Simulation summary

Q: What does MACE-MPA-0+D3(BJ) (machine-learned potential) give for w-BN (space group P6$_3$mc)?
A: The unit cell volume is 23.08 Å³ and the number of atoms in the cell is 4.

Q: What does PBE give for trigonal Ga$_2$AlN$_3$ (space group P3m1)?
A: The volume of the unit cell is 136.6 Å³ and the number of atoms in the cell is 12.

Q: What does r2SCAN give for trigonal Re$_3$ON (space group P$\bar{3}$m1)?
A: The unit cell volume is 118.4 Å³ and the number of formula units Z is 2.

Task: estimate the r2SCAN result for tetragonal W$_2$MoNi (space group P4/mmm).
Answer: conventional cell volume 57.86 Å³ and number of atoms in the cell 4

Task: estimate the r²SCAN+D4 result for monoclinic (PCl$_3$)(P$_4$O$_9$) (space group Cm).
Answer: unit cell volume 630.7 Å³ and number of atoms in the cell 34

Q: What does r2SCAN give for monoclinic Sr$_2$AuAsO$_6$ (space group C2/m)?
A: The cell volume is 264.9 Å³ and the number of formula units Z is 2.

Q: What does PET-OMat-S (machine-learned potential) give for rhombohedral NbMo$_3$ (space group R$\bar{3}$m)?
A: The unit cell volume (hexagonal axes) is 196.1 Å³ and the number of atoms in the cell is 12.

Q: What does r2SCAN give for Li2PtO3 (space group C2/m)?
A: The unit cell volume (24 atoms) is 222.5 Å³.

Task: estimate the GAM result for Mg2TeO5 (space group Cmcm).
Answer: volume of the conventional unit cell 399.5 Å³ and number of formula units Z 4

Task: estimate the r²SCAN-L result for orthorhombic W$_2$V$_3$ (space group Fmmm).
Answer: volume of the unit cell 290.7 Å³ and number of atoms in the cell 20

Task: estimate the PBEsol result for rhombohedral HfZr$_3$Se$_4$H$_8$ (space group R3m).
Answer: volume of the conventional unit cell (hexagonal axes) 569.0 Å³ and number of atoms in the cell 48

Q: What does PBEsol give for monoclinic TaHfPt$_2$Te$_8$ (space group P2/m)?
A: The unit cell volume (Z = 1) is 320.8 Å³.

Q: What does r²SCAN+rVV10 give for RbZn2(BO3)Cl2 (space group R32)?
A: The unit cell volume (hexagonal axes, Z = 3) is 573.8 Å³.

Task: estimate the PW91 result for rhombohedral HgZnSeTe (space group R3m).
Answer: unit cell volume (hexagonal axes) 352.4 Å³ and number of formula units Z 3

Q: What does r2SCAN give for K2TeOF4 (space group Cmcm)?
A: The volume of the conventional unit cell (Z = 4) is 554.4 Å³ and the volume per atom is 17.33 Å³.

Task: estimate the r2SCAN result for CaMg6Ga2 (space group C2/m).
Answer: unit cell volume (18 atoms) 427.7 Å³